Computed values

| formula | space group | system | method | remark | result | measured |
|---|---|---|---|---|---|---|
| BaZnSn₂F₈ | P1̄, #2 | - | r2SCAN+rVV10 | - | density of states effective mass of holes 4.2 mₑ; N_v at 300 K 2.2e+20 cm⁻³; ΔE(VB1–VB2) 0.94 eV | - |
| film of TiTe₂(0001) [P3̄m1] on LaNbO₄(110) [C2/c] | - | - | r2SCAN+rVV10 with HSE06 band edges | this method failed a lab check: a barrier's change between two metals on one substrate | Schottky barrier height for electrons 4.09 eV; Schottky barrier height for holes 1.17 eV | - |
| MgCuP | Pnma, #62 | phosphorus vacancy, in the growth environment that most promotes this defect | r2SCAN with HSE06 band edges | - | defect formation energy at mid-gap 2.31 eV | - |
| Ba₂BiCu₃O₆ | P4/mmm, #123 | - | r2SCAN+U | - | n(Ba 5p) per atom summed over filled states 5.9; barycentre of the filled part of the Ba 5p band referenced to the valence band edge E_v -11.47 eV; n(Bi 6s) per atom summed over filled states 1.9; barycentre of the filled part of the Bi 6s band referenced to the valence band edge E_v -8.73 eV; n(Bi 6p) per atom summed over filled states 1.3; barycentre of the filled part of the Bi 6p band referenced to the valence band edge E_v -4.17 eV | - |
| Rb₄CuPdS₄ | C2/m, #12 | - | r2SCAN+rVV10 | - | density 4.13 g/cc; E_compound − E_competing phases 31 meV per atom; cohesive energy of the solid 3.41 eV atom⁻¹ | - |
| KB3O5 | P21/c | - | revPBE+D3 | - | ΔE_f -2.4 eV atom⁻¹ | K2B6O10 (phase not stated): formation enthalpy = -1107.4 kcal/mol (polycrystal, 298 K, solution calorimetry) |
| Mg₃MoP₄ | Pmn2₁, #31 | - | PBEsol | - | θ_D from the mean sound velocity 237.3 K | - |
| ScMo3Fe8 | P3m1 | - | r²SCAN | - | μ_0M 1.37 T; P(E_F) 24 % | - |
| InSiTe₃ | P3̄1m, #162 | +1% (0001) biaxial strain | vdW-DF-C09 | - | calculated minimum direct band gap 0.706 eV | - |
| K2TaNbO6 | Imm2 | - | HSE06 | - | ΔE_f -2.7 eV atom⁻¹ | - |
| CaIn2PbBr6 | R3 | -1.5% uniaxial strain along [0001] | r²SCAN | - | wavenumber of the lowest-lying optical phonon at the Brillouin zone centre (negative if imaginary) 31.10 cm^-1; direction-averaged optical dielectric constant 4.012; n_avg (long-wavelength limit, mean over directions) 2.003; birefringence (n_e − n_o) -0.050 | - |
| Pt(111) [Fm3̄m]/MgIn₂S₄(100) [Fd3̄m] interface, coincidence cell 2 | - | - | r2SCAN+rVV10 | this method failed a lab check: work of separation | W_sep 1.86 J m⁻² | - |
| TiTa6C3S6 | C2/m | - | r²SCAN | - | calculated energy gap 0.0 eV | - |
| La₃Pd₃Ge | Imm2, #44 | - | r²SCAN | - | room-temperature resistivity 73 μΩ-cm | - |
| FeAl2Br8 | C2/m | - | HSE06 | - | calculated direct band gap 4.00 eV | - |
| BaSrRhIn | R3m, #160 | - | r2SCAN+rVV10 | - | magnitude of C_Q(Sr) 0.954 MHz; position of the highest-frequency peak in the strontium NQR spectrum 0.159 MHz; principal component of the electric field gradient at the rhodium site 5.70 ×10²¹ V/m²; η of the EFG at Rh 0.00; principal component of the electric field gradient at the indium site 17.9 ×10²¹ V/m²; η of the EFG at In 0.00 | - |